Calculated properties

| formula | space group | method | remark | magnetic moment per formula unit [μB] |
|---|---|---|---|---|
| Cs2KAs | P63/mmc | r2SCAN+rVV10 | - | 0.00 |
| Ba2RhO5 | Pnma | DFT (r2SCAN) | - | 0.00 |
| NaSbTe$_3$Tl$_2$ | P2$_1$3, no. 198 | r2SCAN+rVV10 | - | 0.00 |
| C$_4$Ta$_5$Ti$_3$ | R3m, no. 160 | DFT (r2SCAN) | the magnetic order is undecided | 0.00 |
| Ba$_3$O$_5$V | I4/mcm, no. 140 | r2SCAN+U | the magnetic order is undecided | 0.00 |
| Co$_2$CuNi$_2$ | R$\bar{3}$m, no. 166 | r2SCAN+rVV10 | another spin order may be lower | 5.07 |
| CuLi$_2$O$_2$ | C2/c, no. 15 | revPBE | - | 0.00 |
| Bi$_3$O$_7$Rh | C222$_1$, no. 20 | DFT (r2SCAN) | - | 0.00 |